At the DFT (r2SCAN) level, CuVO$_3$ (Im$\bar{3}$) shows a distance to the convex hull of 75 meV atom⁻¹, an atomisation energy per atom of 5.26 eV per atom, a density of states at the Fermi level of 0.27 per eV per atom, a Sommerfeld parameter γ from the bare DOS at E$_F$ of 3.15 mJ/(mol K²) and a calculated density of 5.74 g cm⁻³.

According to DFT (r2SCAN), Ti$_6$PdIn (Pm$\bar{3}$) has a distance to the convex hull of 24 meV atom⁻¹, an atomisation energy per atom of 4.57 eV per atom, a density of states at the Fermi level of 1.05 per eV per atom, a Sommerfeld parameter γ from the bare DOS at E$_F$ of 19.84 mJ/(mol K²) and a calculated density of 6.21 g cm⁻³.